Simulation summary

Within r2SCAN, triclinic Pb8Cr7SiO32 (P1) is found to have a magnetic moment of 0.00 μB/formula unit.